According to PET-OMat-S (machine-learned potential), Sn4AsSbBr2 (P2/m) has a lowest ω_opt(Γ) (< 0 if imaginary) of 15.55 cm⁻¹.

At the PBEsol level, SrPbZnO2ICl (Cm) shows a lowest ω_opt(Γ) (< 0 if imaginary) of 58.02 cm⁻¹, an average ε∞ of 4.776 and a directionally averaged long-wavelength refractive index of 2.186.

According to PBEsol, Ge3Si11 (R3m) has a lowest ω_opt(Γ) (< 0 if imaginary) of 51.85 cm⁻¹.

According to LDA, 1T-TiTe2 (P-3m1) (+4.5% shear strain between [1-100] and [11-20]) has a lowest ω_opt(Γ) (< 0 if imaginary) of 102.2 cm⁻¹.

According to HSE06, SrNiAgGa (R3m) (keeping the SrNiCuGa lattice) has a lowest ω_opt(Γ) (< 0 if imaginary) of 91.15 cm⁻¹.

According to r2SCAN, CuAl (P4/mmm) has a lowest ω_opt(Γ) (< 0 if imaginary) of 245.0 cm⁻¹.

According to LDA, In2BiSe (R-3m) has a lowest ω_opt(Γ) (< 0 if imaginary) of 81.98 cm⁻¹.

According to PET-OMAD-S (machine-learned potential), WPt2Cu (P4/mmm) has a lowest ω_opt(Γ) (< 0 if imaginary) of 98.22 cm⁻¹.

According to PBEsol, NiCu2Zn3 (P4/mmm) has a lowest ω_opt(Γ) (< 0 if imaginary) of 95.59 cm⁻¹, an ab-plane electron-phonon resistivity at 300 K of 5.681 μΩ·cm, a phonon-limited electrical resistivity ρc at 300 K of 4.186 μΩ·cm, an e-ph coupling constant of 0.217 and a conduction-electron mean free path at 300 K of 18.13 nm.

At the PBEsol level, ScMoN3 (Ama2) shows a lowest ω_opt(Γ) (< 0 if imaginary) of 100.8 cm⁻¹.

According to SevenNet-l3i5+D3(BJ) (machine-learned potential), LaYCu2O4 (P-3m1) has a lowest ω_opt(Γ) (< 0 if imaginary) of 30.49 cm⁻¹.

At the HSE06 level, MgMnCo2 (P4/mmm) (-0.75% biaxial strain in the (001) plane) (remark: doubtful: it relaxed to a cell whose proportions differ from the given one's by over 8%) shows a lowest ω_opt(Γ) (< 0 if imaginary) of 107.8 cm⁻¹.

At the PET-MAD-S 1.6 (machine-learned potential) level, Ba2Au6MgTl5 (Pm) shows a lowest ω_opt(Γ) (< 0 if imaginary) of 22.78 cm⁻¹.

At the r2SCAN level, KInCl4 (I-4) shows a lowest ω_opt(Γ) (< 0 if imaginary) of -47.90 cm⁻¹.

According to PBEsol, tetragonal barium dioxide (-4.5% (110) biaxial strain) has a lowest ω_opt(Γ) (< 0 if imaginary) of 97.60 cm⁻¹.

At the r2SCAN level, La2TiNbGe2 (P-4m2) shows a lowest ω_opt(Γ) (< 0 if imaginary) of 77.99 cm⁻¹.

At the r2SCAN level, Na2CdSnS4 (I-4) (sheared by +2.25% between the [110] and [001] axes) shows a lowest ω_opt(Γ) (< 0 if imaginary) of 73.05 cm⁻¹, an average ε∞ of 4.152 and a directionally averaged long-wavelength refractive index of 2.038.

According to r2SCAN, Mg4Sc4ZnAg (Cmmm) has a lowest ω_opt(Γ) (< 0 if imaginary) of 39.27 cm⁻¹.

At the PBEsol level, D022 titanium trialuminide shows a lowest ω_opt(Γ) (< 0 if imaginary) of 202.5 cm⁻¹.

According to r2SCAN, dimanganese arsenide (P4/nmm) (+3% [100] uniaxial strain, lateral dimensions fixed) has a lowest ω_opt(Γ) (< 0 if imaginary) of 89.86 cm⁻¹.

At the SevenNet-0 (machine-learned potential) level, La3NiAl5 (P-62m) shows a lowest ω_opt(Γ) (< 0 if imaginary) of 72.02 cm⁻¹.

At the HSE06 level, Sc2AuIn (P4/mmm) (at 2 gigapascals) shows a lowest ω_opt(Γ) (< 0 if imaginary) of 73.15 cm⁻¹.

According to SOGGA, NiAs-type IrSn (+1% (11-20) biaxial strain) has a lowest ω_opt(Γ) (< 0 if imaginary) of 107.0 cm⁻¹.

At the rVV10 level, Pb2P2Te5 (P-3m1) shows a lowest ω_opt(Γ) (< 0 if imaginary) of -67.66 cm⁻¹.

According to LDA, HgZn2Te3 (Imm2) has a lowest ω_opt(Γ) (< 0 if imaginary) of 33.02 cm⁻¹.

According to MACE-MPA-0 (machine-learned potential), ScRh2NiB (P4/mmm) (+3% (110) biaxial strain) has a lowest ω_opt(Γ) (< 0 if imaginary) of 55.19 cm⁻¹.

According to PET-OMat-S (machine-learned potential), TaNbAgNi (P4mm) has a lowest ω_opt(Γ) (< 0 if imaginary) of 102.0 cm⁻¹.

At the PET-OMat-S (machine-learned potential) level, CaY4Se7 (Cm) shows a lowest ω_opt(Γ) (< 0 if imaginary) of 37.89 cm⁻¹.

According to r2SCAN, CaMgYWO6 (Cm) has a lowest ω_opt(Γ) (< 0 if imaginary) of 123.5 cm⁻¹.

At the MACE-MPA-0 (machine-learned potential) level, Mg5VO6 (C2/m) shows a lowest ω_opt(Γ) (< 0 if imaginary) of 216.2 cm⁻¹.

At the MACE-MPA-0 (machine-learned potential) level, SrMg5Te6 (C2/m) shows a lowest ω_opt(Γ) (< 0 if imaginary) of 48.56 cm⁻¹.

At the rVV10 level, Hf2SnS2Se4 (P3m1) shows a lowest ω_opt(Γ) (< 0 if imaginary) of 17.63 cm⁻¹.